Task: estimate the r²SCAN result for NaInSb3As (space group Pnma).
Answer: unit cell volume 742.6 Å³ and number of atoms in the cell 24

Task: estimate the r2SCAN+U result for gallium molybdate (space group R-3).
Answer: unit cell volume (hexagonal axes) 1666 Å³ and number of atoms in the cell 102